| compound | space group | system | experimental value | functional | result |
|---|---|---|---|---|---|
| Sc2ZrAuN | P4/mmm, tetragonal | - | - | DFT-r2SCAN | distance to the convex hull 33 meV atom⁻¹; atomisation energy per atom 5.63 eV/atom; N(E_F) 0.59 per eV per atom; unrenormalised electronic heat capacity coefficient 6.95 mJ/(mol K²); crystallographic density D_x 7.66 g cm⁻³; heat of formation with spin-orbit effects included -1.261 eV/atom |
| PtAg3Au4 | Immm, orthorhombic | - | - | DFT-r2SCAN | distance to the convex hull 60 meV atom⁻¹; atomisation energy per atom 3.51 eV/atom; N(E_F) 0.26 per eV per atom; unrenormalised electronic heat capacity coefficient 4.80 mJ/(mol K²); crystallographic density D_x 15.7 g cm⁻³; heat of formation with spin-orbit effects included -0.006 eV/atom |
| GeNb3S6 | P6_322, hexagonal | - | GeNb3S6 (2H-NbS2 superstructure, hexagonal): density 4.64 g/cm³ (calculated from lattice parameters, X-ray) | DFT-r2SCAN | distance to the convex hull 0.0 meV atom⁻¹; atomisation energy per atom 5.21 eV/atom; N(E_F) 0.29 per eV per atom; unrenormalised electronic heat capacity coefficient 6.9 mJ/(mol K²); crystallographic density D_x 4.55 g cm⁻³ |
| orthorhombic dicobalt phosphide (Co2P) | - | - | standard entropy 77.4 J/(mol K) (rhomb, 298 K) | r2SCAN, harmonic | ratio of the frequencies just above and just below the lowest phonon gap in r2SCAN (1 for a gapless spectrum) 1.04; zero-point energy E_ZP from r2SCAN phonons 49.0 meV atom⁻¹; vib. entropy (298 K, r2SCAN) 69.9 J/(mol K); harmonic ρc_v(298 K) from r2SCAN 3.36 MJ/(m³·K) |
| CaSc2Te4 | P2/m, monoclinic | - | - | r2SCAN+rVV10, harmonic | ratio of the frequencies just above and just below the lowest phonon gap in r2SCAN (1 for a gapless spectrum) 1; zero-point energy E_ZP from r2SCAN phonons 24.5 meV atom⁻¹; vib. entropy (298 K, r2SCAN) 277.2 J/(mol K) |
| Th4P3N2 | C2/m | - | - | DFT-r2SCAN | distance to the convex hull 56 meV atom⁻¹; atomisation energy per atom 6.61 eV/atom; N(E_F) 0.30 per eV per atom; unrenormalised electronic heat capacity coefficient 6.48 mJ/(mol K²); crystallographic density D_x 8.68 g cm⁻³; heat of formation with spin-orbit effects included -1.773 eV/atom |
| digallium pentatelluride (Ga2Te5) | Cmc2_1, orthorhombic | - | - | r2SCAN+rVV10 | heat capacity C_v at 50 K 86.1 J/(mol K); heat capacity C_v at 100 K 136.5 J/(mol K); heat capacity C_v at 200 K 163.1 J/(mol K); heat capacity C_v at 298 K 169.4 J/(mol K); heat capacity C_v at 600 K 172.9 J/(mol K); heat capacity C_v at 1000 K 174.3 J/(mol K) |
| IrSi4P4 | P1, triclinic | - | - | DFT-r2SCAN | distance to the convex hull 100 meV atom⁻¹; atomisation energy per atom 4.73 eV/atom; N(E_F) 0.38 per eV per atom; unrenormalised electronic heat capacity coefficient 8.10 mJ/(mol K²); crystallographic density D_x 4.67 g cm⁻³; heat of formation with spin-orbit effects included -0.352 eV/atom |
| Pa5S6 | C2/m, monoclinic | - | - | DFT-r2SCAN | distance to the convex hull 9 meV atom⁻¹; atomisation energy per atom 6.31 eV/atom; N(E_F) 1.05 per eV per atom; unrenormalised electronic heat capacity coefficient 27.1 mJ/(mol K²); crystallographic density D_x 9.13 g cm⁻³; heat of formation with spin-orbit effects included -1.823 eV/atom |
| RuRhAl2 | Fm-3m, cubic | - | - | DFT-r2SCAN | distance to the convex hull 0.0 meV atom⁻¹; atomisation energy per atom 5.72 eV/atom; N(E_F) 0.25 per eV per atom; unrenormalised electronic heat capacity coefficient 2.32 mJ/(mol K²); crystallographic density D_x 8.13 g cm⁻³ |
| Zn3BeO4 | Pmn2_1, orthorhombic | - | - | DFT-r2SCAN | heat capacity C_v at 50 K 22.4 J/(mol K); heat capacity C_v at 100 K 56.8 J/(mol K); heat capacity C_v at 200 K 111.2 J/(mol K); heat capacity C_v at 298 K 145.6 J/(mol K); heat capacity C_v at 600 K 182.4 J/(mol K); heat capacity C_v at 1000 K 192.8 J/(mol K) |
| Y2TiAu3Al4 | P-4m2, tetragonal | - | - | DFT-r2SCAN | distance to the convex hull 77 meV atom⁻¹; atomisation energy per atom 4.43 eV/atom; N(E_F) 0.45 per eV per atom; unrenormalised electronic heat capacity coefficient 10.7 mJ/(mol K²); crystallographic density D_x 7.82 g cm⁻³; heat of formation with spin-orbit effects included -0.705 eV/atom |
| CaMgAl | Amm2, orthorhombic | - | - | DFT-r2SCAN | distance to the convex hull 26 meV atom⁻¹; atomisation energy per atom 2.68 eV/atom; N(E_F) 0.49 per eV per atom; unrenormalised electronic heat capacity coefficient 3.45 mJ/(mol K²); crystallographic density D_x 2.08 g cm⁻³ |
| (110)-oriented Sc3RuPt2 surface | P4/mmm, tetragonal | 9.3-Å-thick slab | - | PBEsol+DMFT | Sommerfeld coefficient γ 6.264 mJ/(mol K²) |
| Sc8CO4N3 | R-3m, rhombohedral | - | - | DFT-r2SCAN | distance to the convex hull 1 meV atom⁻¹; atomisation energy per atom 6.73 eV/atom; N(E_F) 0.24 per eV per atom; unrenormalised electronic heat capacity coefficient 9.3 mJ/(mol K²); crystallographic density D_x 4.37 g cm⁻³ |
| SrZn3Al2 | P6/mmm | - | - | DFT-r2SCAN | distance to the convex hull 105 meV atom⁻¹; atomisation energy per atom 2.42 eV/atom; N(E_F) 0.27 per eV per atom; unrenormalised electronic heat capacity coefficient 3.90 mJ/(mol K²); crystallographic density D_x 4.93 g cm⁻³ |